## NaTlRhMo2O3(PO4)3 (space group #1)
r2SCAN+U results
density: 4.70 g/cm³

## RhPSe (space group P213)
r2SCAN+rVV10 results
bulk modulus: 165 GPa

## Mg2Ag7Sn2Bi (space group #65)
r²SCAN results
width of hyperbolic range: 0.00 eV
mean interband ε2 from 800 to 2500 nm: 40

## Ga2Al2GeO8 (space group #12), at 300 kelvin
r²SCAN results
frequency below which heat is carried in 100 nm grains (50%): 139 cm-1
frequency below which heat is carried in 100 nm grains (90%): 302 cm-1